Hf2Ga (space group I4/mcm) | Eliashberg theory (on r²SCAN's linear response, with PBEsol's spin-orbit correction) | Sommerfeld coefficient γ in r2SCAN, with any correction for spin-orbit coupling: 10.08 mJ/(mol K²) | superconducting temperature by anisotropic Eliashberg theory in r2SCAN, with any correction for spin-orbit coupling: 1.7 K | electron-phonon coupling λ in r2SCAN, with any correction for spin-orbit coupling: 0.55 | superconducting temperature by isotropic Eliashberg theory in r2SCAN, with any correction for spin-orbit coupling: 1.5 K | spread of the superconducting gap over the Fermi surface in r2SCAN, with any correction for spin-orbit coupling: 52 % | London penetration depth without defects in r2SCAN, with any correction for spin-orbit coupling: 60 nm
Nb2S9 (space group P-1), Br-for-S substitution (Br_S), site 2i at 0.4 0.09 0.21, in the growth that favours it most | r²SCAN+rVV10 with HSE06 band edges | formation energy with Fermi level at valence band top (charge +1): 1.14 eV | formation energy with Fermi level at valence band top (charge 0): 1.01 eV | formation energy with Fermi level at valence band top (charge -1): 1.70 eV
Ga2TeSe4 (space group I4/m), Ga vacancy | r²SCAN+rVV10 with HSE06 band edges (remark: further charges may be stable) | transition level above valence band (-2/-3): 0.75 eV | transition level below conduction band (-2/-3): 1.45 eV
junction between InP and In0.9375Al0.0625As0.5P0.5 on a (001) InP substrate | HSE06 + SOC | electron barrier from the first layer into the second: -0.147 eV | hole barrier from the first layer into the second: -0.265 eV | computed first layer's gap: 1.384 eV | computed second layer's gap: 0.972 eV
Rb2Zn2OSe2 (space group C2/m), +1% uniaxial strain along [100] | LDA | computed band gap: 1.82 eV
V2CrMn5B2 (space group P4/mbm) | r²SCAN | net moment: 0.55 μB/atom
α-diplatinum silicide, +3.6% shear strain between [110] and [001] | optB88-vdW | lowest optical phonon at the zone centre (negative if imaginary): 118.8 cm⁻¹
junction between Hg0.125Cd0.875S0.25Se0.75 and CdS0.4375Te0.5625 on a (001) ZnTe substrate | HSE06 + SOC | electron barrier from the first layer into the second: 0.447 eV | hole barrier from the first layer into the second: -0.501 eV | computed first layer's gap: 1.254 eV | computed second layer's gap: 1.200 eV
gurimite (barium orthovanadate), (0001) surface, Ba-terminated, with 3 O beneath, from the bulk band edges | r²SCAN | surface ionization energy: 4.74 eV
Sr2Ga3 (space group Cmcm) | r²SCAN | elastic constant (C44): 28.5 GPa | elastic constant (C55): 28.7 GPa | elastic constant (C66): 26.6 GPa
HfGeO4 (space group Cmmm) | mTASK | mean electron mass: 0.38 m_e
InCdVBr6 (space group P312), on the lattice of InMnVBr6 | HISS | net moment: 0.22 μB/atom